First-principles data

According to r²SCAN+rVV10, tetragonal Ca4As2O(001) with a body-centered cubic Mo(100) overlayer has a shortest interatomic distance across the interface of 2.90 Å and an interface dipole (ID) of 1.86 eV.

According to r²SCAN, Co5Ru (space group Cm) has an EFG tensor eigenvalue Vzz for Ru of 4.77 ×10²¹ V/m², an EFG asymmetry (Ru) of 0.34, a Ru NQCC (absolute value) of 53.0 MHz and a highest ν_NQR(Ru) of 15.6 MHz.

At the r²SCAN+rVV10 level, Sr2PtSb2 (space group C2/m) shows an enthalpy of formation of -1.0 eV/atom.

At the PET-OMat-S (machine-learned potential) level, rhombohedral LuCo (space group R-3m, rhombohedral) shows an enthalpy of formation of 0.1 eV/atom.

According to r²SCAN+rVV10 and r²SCAN, Bi2AsS2 (space group C2/m) has a hole polaron coupling constant (Froehlich alpha) of 0.571, a hole polaron binding energy of 12 meV, a h⁺ polaron eff. mass of 0.29 m₀ and a mean longitudinal optical phonon energy of 21 meV.

According to r²SCAN, the In_Ga–Ga_i center in beta-gallium oxide has a metastable (3+/2+) CTL above the VBM of 2.70 eV and a metastable (2+/+) CTL above the VBM of 2.58 eV.

At the r²SCAN level, tetragonal Ca2NiCuN (space group P4/mmm, tetragonal) shows a Ca 3d contribution to N(EF) in states per eV per Ca atom of 0.36, a Ni 3d contribution to N(EF) in states per eV per Ni atom of 0.40, a Cu 3d contribution to N(EF) in states per eV per Cu atom of 0.028 and a N 2p contribution to N(EF) in states per eV per N atom of 0.23.

At the r²SCAN level, the (01-15) surface of ZrTi2Mn3 (space group R3m) shows a specific surface energy of 1.9 J/m².

According to r²SCAN+rVV10 with HSE06 band edges, orthorhombic SiSe2(110)/tetragonal CdGeAs2(100) has a VBM of SiSe2 relative to CdGeAs2 of -1.76 eV and a CBM of SiSe2 relative to CdGeAs2 of 0.44 eV.

At the r²SCAN level, rhombohedral Li3Pt2In3 (space group R3m, rhombohedral) shows a volume-normalized absorption cross section of a small nanosphere in water (400–700 nm) of 33 μm²/μm³ and a volume-normalized absorption cross section of a small nanosphere in water (700–1350 nm) of 2.2 μm²/μm³.

At the MACE-MPA-0 (machine-learned potential) level, spinel cadmium chromium sulfide shows an enthalpy of formation of -0.7 eV/atom.

According to r²SCAN, As_Sn in rhombohedral ScSnO2 (space group R-3m, rhombohedral) (substitution level 1/7) has a substitutional energy of 0.8 eV.